* TaCr<sub>2</sub>Si<sub>6</sub> in C222: r²SCAN DOS at E<sub>F</sub> 0.14 per eV per atom